First-principles data

SrZn11Al (C2/m) by DFT-r2SCAN -> C11 131 GPa, C12 44.8 GPa, C13 46.2 GPa, C22 139 GPa, C23 47.7 GPa, C33 140 GPa
rutile tin(IV) oxide (P4₂/mnm), point defect N_O by DFT-r2SCAN -> metastable (3+/2+) triple donor level above the valence band -0.14 eV, metastable (2+/+) double donor level above the valence band -0.22 eV, metastable (+/0) donor level above the valence band -0.42 eV
C₉H₁₇B₉FeO₂ (P1̄) by r²SCAN+rVV10 -> n(Fe 3d) per atom summed over filled states 6.8, normalized first moment of the occupied Fe 3d projected density of states about the VBM -2.20 eV, n(H 1s) per atom summed over filled states 0.8, normalized first moment of the occupied H 1s projected density of states about the VBM -4.86 eV, n(B 2p) per atom summed over filled states 2.2, normalized first moment of the occupied B 2p projected density of states about the VBM -3.59 eV
lead(II) titanate (C2/c), point defect N_O, frac. coords [0.1, 0.44, 0.92], Wyckoff symbol 8f by r²SCAN with HSE06 band edges -> emission bandwidth at 300 K for electron capture by a center of charge 0 0.58 eV
AgInTiTe3 (P21/m) by r²SCAN+rVV10 -> DOS at EF 0.098 per eV per atom
CaLa₂SiN (P4/mmm) by DFT-r2SCAN -> bare conduction-electron plasma energy Ep 3.38 eV, smallest principal value of unscreened ħω_p 3.29 eV, lowest plasmon excitation energy 11.74 eV, total solar absorptance of an opaque surface 59 %, daylight transmission at 10 nm thickness 36 %, energy width ΔE of the hyperbolic window 0.00 eV
Mg₂GaPN₄ (Pmn2₁), point defect Gaᵢ by r²SCAN with HSE06 band edges (remark: further charges may be stable) -> (+/0) donor level above the valence band 3.99 eV, (+/0) donor level below the conduction band 0.06 eV
Sn₂TiS₆ (C2/m) by DFT-HSE06 (remark: doubtful: it includes the strain energy of another functional's geometry) -> E_f -0.70 eV per atom
Zn2CrO4 (Imma) by r²SCAN+U -> ωp 1.29 eV, root mean square (RMS) electron velocity on the Fermi surface 2.03 ×10⁵ m/s, ρλ 62.7 ×10⁻¹⁶ Ω m², lowest Drude plasma frequency 0.91 eV, largest intraband plasma frequency 1.60 eV, figure of merit ρλ along the optimal transport axis 44.2 ×10⁻¹⁶ Ω m²
K4PH (C2/c) by r²SCAN+rVV10 -> K–H nearest-neighbor distance 2.87 Å, K–P nearest-neighbor distance 3.20 Å
Mg₁₄CuSn (P6̄m2) by DFT-r2SCAN -> L* (CIELAB colour) 95, CIELAB a* 0.00, b* coordinate in CIELAB colour space 0.00, CIELAB chroma C* 0.00
Ca₂Ir₂ZnGa₃ (Cm) by DFT-r2SCAN (remark: metallic, and in good metals electrons carry most of the heat) -> bulk modulus divided by modulus of rigidity 2.18, compressional wave velocity 3.46 km s⁻¹, shear wave velocity 1.85 km s⁻¹, average acoustic velocity 2.06 km s⁻¹, ΘD 229 K, κph,min 0.55 W/(m K)
ZrVGa (Pnma) by DFT-r2SCAN -> avg. Bader vol. (Zr) 15.9 Å3, avg. Bader vol. (V) 14.8 Å3, avg. Bader vol. (Ga) 22.1 Å3
SrHfSiO₅ (C2/c) by DFT-r2SCAN -> highest LO frequency of the IR-active modes 981 cm⁻¹
bismuth pyrotitanate (Fd3̄m), valence-band holes by HSE06+SOC -> max. power factor/τ (T = 300 K) 38 ×10¹⁰ W/(m K² s), max. power factor/τ (T = 600 K) 44 ×10¹⁰ W/(m K² s), max. power factor/τ (T = 900 K) 46 ×10¹⁰ W/(m K² s)
Y₂ZnS₄ (Pnma), free carriers (electrons) by r²SCAN+SOC -> thermoelectric power at 300 K and a carrier density of 1e+18 cm⁻³ -534 uV/K, thermoelectric power at 300 K and a carrier density of 1e+19 cm⁻³ -341 uV/K, thermoelectric power at 300 K and a carrier density of 1e+20 cm⁻³ -184 uV/K, thermoelectric power at 300 K and a carrier density of 1e+21 cm⁻³ -53 uV/K
Ru₃ZnSi₂ (P4/mmm), under 9 GPa by DFT-r2SCAN -> density of states within about 0.2 eV of the Fermi energy 0.575 states/eV per atom
MgPt₃B (R3̄m) by DFT-r2SCAN -> highest NQR transition frequency for B 0.209 MHz
NaLuCl4 (Pbcn) by r²SCAN+rVV10 -> average on-site force constant of Na 34 N/m, average on-site force constant of Lu 181 N/m, average on-site force constant of Cl 70 N/m
CuNiMn₄Se₈ (F4̄3m) by DFT-r2SCAN -> C11 91.2 GPa, C12 58.1 GPa, C44 31.4 GPa
Ag₂HgGeS₄ (I4̄2m) by DFT (LDA) -> G_Hill 18.11 GPa, aggregate Young's modulus Y (VRH) 50.12 GPa, single-crystal elastic constant C11 85.32 GPa, single-crystal elastic constant C12 64.51 GPa, single-crystal elastic constant C13 64.90 GPa, single-crystal elastic constant C33 88.90 GPa
Rb₂Na(CO₃)₂ (R3̄m) by DFT-r2SCAN -> daylight transmission at 10 nm thickness 97 %, energy width ΔE of the hyperbolic window 0.08 eV, mean ε2 over 800–2500 nm (interband only, no Drude term) 0.48
Cd2Sb3I (C2/c), start: r²SCAN by G0W0@r²SCAN -> minimum direct band gap Eg (G0W0 on r2SCAN) 1.68 eV, energy of the minimum direct gap above Eg in r²SCAN-based G₀W₀ 0.25 eV
6H-SiC(0001)/Ag₃Sn interface by r²SCAN with HSE06 band edges (remark: this method failed its lab check) -> n-type SBH 1.14 eV, p-type SBH 1.77 eV